Simulation summary

Q: What does r²SCAN+rVV10 with HSE06 band edges give for a film of Ga(010) on YOF(0001)?
A: The Schottky barrier Φn is 3.02 eV.

Task: estimate the r²SCAN+rVV10 result for MgSb2Te4 (R-3m).
Answer: shear modulus G 19.5 GPa, modulus of elasticity 49.0 GPa, ν 0.25, D_calc 5.92 g cm⁻³, inverse volume compressibility 31.0 GPa and universal elastic anisotropy (AU) 0.90

Task: estimate the r²SCAN+rVV10 result for TiN(001) on VN(110) (rock salt structure).
Answer: work of interfacial separation per unit area 2.25 J m⁻², work of adhesion Wad (at most 2γ_metal) 2.25 J m⁻², contact angle 75 degrees and metal–substrate distance 1.94 Å

Task: estimate the r²SCAN+rVV10 result for Sr4Rh2CuZn (P-6m2).
Answer: perceptual lightness L* 75, a* (CIELAB colour) -3, CIELAB b* 3 and C*ab 5

Task: estimate the r2SCAN result for Se-As-Te-S glass (19 at.% As, 17 at.% Te and 5 at.% S, balance Se) (remark: a learned potential made the glass).
Answer: static dielectric constant ε0 15.2

Task: estimate the r2SCAN result for NiAg4Sn (C2/m) (with the lattice vectors of PdAg4Sn).
Answer: min. optical phonon freq. at Γ (imag. as negative) 39.02 1/cm

Task: estimate the r²SCAN+U result for TlMnInF6 (P-31c).
Answer: ΔEf -2.66 eV atom⁻¹

Task: estimate the r²SCAN+rVV10 result for α-CaF2(110) covered by cubic BaF2(111), fit 2.
Answer: interface separation energy 0.806 J m⁻², shortest interatomic distance across the interface 2.24 Å and interface dipole 0.603 eV

Q: What does r²SCAN shifted to the HSE06 gap give for SrO (Pm-3m)?
A: The refractive index in the long-wavelength limit is 1.95, the high-frequency dielectric constant ε∞ is 3.79, the index of refraction at 589 nm is 1.98, the Abbe value is 37, the photon energy at which the direct absorption coefficient reaches 1 μm⁻¹ is 4.39 eV and the calculated absorption onset relative to the band gap is 0.07 eV.
Measurements on SrO (NaCl type, Fm-3m) find an electronic permittivity of 3.31. Measurements on SrO (rock-salt, Fm-3m) find a refractive index of 1.856 (at 656 nm).

Task: estimate the r²SCAN+rVV10 result for Fr2ICl (R-3m).
Answer: distance to the convex hull 60 meV/atom, D_calc 4.93 g cm⁻³ and formation enthalpy with spin-orbit coupling -1.941 eV atom⁻¹

Q: What does r2SCAN give for VCuGa2 (P4/mmm)?
A: The elastic stiffness C11 is 229 GPa, the elastic stiffness C12 is 76.6 GPa, the elastic stiffness C13 is 89.7 GPa, the elastic stiffness C33 is 215 GPa, the elastic stiffness C44 is 93.1 GPa and the elastic stiffness C66 is 97.2 GPa.

Q: What does r²SCAN+SOC give for Ba2GeS4 (P2_1/m)?
A: The band gap Eg including spin-orbit coupling (r2SCAN) is 2.85 eV.

Q: What does r²SCAN with HSE06 band edges give for ZrNi on InGaP2(001) (remark: this method failed its lab check)?
A: The Schottky barrier Φn is 0.64 eV and the Schottky barrier Φp is 1.09 eV.

Task: estimate the r2SCAN result for CaMg4Rh2 (P42/mnm).
Answer: ε1 at 633 nm -9.9 and imaginary part of the relative permittivity at 633 nm 17

Q: What does HSE06 give for a pair made of nitrogen on the oxygen site and the yttrium vacancy (NO–VY) in bixbyite Y2O3 (remark: N_O–v_Y(-4) may not be converged)?
A: The binding energy Eb (energy cost of separating the pair) for Fermi energy at the conduction band edge is -1.55 eV.

Task: estimate the r2SCAN result for CoPdP (P4/nmm).
Answer: plasma frequency along the a axis 2.5 eV and plasma energy along the c axis 2.6 eV

Task: estimate the r2SCAN result for Cr3PtB3 (Cmcm).
Answer: shortest B–B distance 1.74 Å, minimum Pt–B interatomic distance 2.18 Å and minimum Cr–B interatomic distance 2.24 Å

Task: estimate the PBEsol result for YAuAl (Pnma).
Answer: near-Fermi-level density of states (DOS, window half-width ≈ 0.4 eV) 0.540 states/eV per atom

Q: What does G0W0 with the Bethe-Salpeter equation (from r²SCAN) give for BaGa2SiS6 (P1)?
A: The lowest G₀W₀-BSE excitation energy at Q = 0 is 4.35 eV and the calculated exciton binding energy included in the optical gap is 0.28 eV.

Task: estimate the r2SCAN result for ScAlCO (P6_3mc) (T/K = 300).
Answer: ω at 50% κph accumulation 134 1/cm and ω at 90% κph accumulation 298 1/cm

Q: What does r2SCAN give for ZrPt3B (Pm-3m)?
A: The min. optical phonon freq. at Γ (imag. as negative) is -121.0 1/cm.

Task: estimate the r²SCAN+rVV10 result for TlGaAl2Cl8 (P-3m1).
Answer: minimum Al–Cl interatomic distance 2.12 Å, minimum Ga–Cl interatomic distance 2.99 Å and minimum Tl–Cl interatomic distance 3.25 Å

Q: What does PBEsol give for LiRuBr4 (I-4)?
A: The cell volume per atom is 30.7 Å3/atom.

Task: estimate the r²SCAN+rVV10 result for tetragonal Bi2O2Se(103) covered by cubic GaSb(110).
Answer: interface separation energy 0.675 J m⁻², shortest interatomic distance across the interface 1.88 Å and interface dipole 0.521 eV